First-principles data

formula & space group & case & functional & remark & result \\
\hline
Ga2Ir3V & P4/mmm & at 5 GPa & r2SCAN+SOC & - & density of states within about 0.2 eV of the Fermi level 0.446 states/eV per atom \\
As50Sb12Sn8Te30 glass & - & - & r2SCAN+rVV10 & a learned potential made the glass & density 5.55 g/cm³ \\